According to r²SCAN, AlF4Rb (space group Pmmn) has a distance to the next valence band of 0.00 eV.
According to r²SCAN, CrO6PbTe (space group C2) has an electron mass (at 12° from the normal to the ab plane) of 4.0 m_e, an electron mass (along b) of 15 m_e and an electron mass (at 12° from a) of 15 m_e.
At the r²SCAN level, GdO6SnTa (space group Pna21) (remark: the magnetic order is undecided) shows a magnetic moment of 0.00 μB per atom.
According to MGGAC, β-F2Kr (under an applied pressure of 8 GPa) has an electron effective mass of 0.89 electron masses.
At the r²SCAN level, As4Co3La2 (space group P-4m2) shows a band centre from the Fermi level (filled shells, As 4s) of -11.47 eV, an electrons per atom (filled shells, As 4p) of 3.6 and a band centre from the Fermi level (filled shells, As 4p) of -3.77 eV.
At the r²SCAN level, GaIn3Pt (space group C2/m) shows an absorption of a small sphere in water (400 to 700 nm) of 11 μm²/μm³ and an absorption of a small sphere in water (700 to 1350 nm) of 3.0 μm²/μm³.
At the r²SCAN level, P2Re4Th (space group Cmmm) shows a colour CIELAB (L*) of 77, a colour CIELAB (a*) of 1, a colour CIELAB (b*) of -4 and a colour CIELAB (C*) of 4.
According to r2SCAN+U, ZnMnSiO5 (space group P-1) has a bulk modulus of 136 GPa.
Experimentally, ScAgSe2 (orthorhombic, AgErSe2 type, P212121) has a density of 5.33 g/cm³ (X-ray density). According to HSE06, ScAgSe2 (space group C2/m) has a density of 5.406 g/cm³, a mean distance to the nearest neighbour of 2.644 Å, a lattice constant a of 15.52 Å, a lattice constant b of 3.972 Å, a lattice constant c of 6.816 Å and a β of the conventional cell of 114.7 °.
According to r2SCAN+rVV10, cubic Rh2P(110) deposited on tetragonal CdZnTe2(100) [zincblende (110)] (remark: this method failed a lab check: work of separation) has a work of separation of 1.29 J/m².
According to r²SCAN, the (20-1) surface of Al3Ga5O14Pd (space group Cm) has a surface energy of 1.23 J/m².
According to r²SCAN, CrO6PdTi (space group P42nm) (temp. 300 K) has a lattice thermal conductivity of 5.4 W/(m K), an isotopically pure lattice thermal conductivity of 5.4 W/(m K), a lattice thermal conductivity in 100 nm grains of 4.2 W/(m K), a lattice thermal diffusivity of 1.8 mm²/s, an isochoric heat capacity of 3.00 MJ/(m³ K) and a heat capacity weighted anharmonic linewidth percent of frequency of 2.9.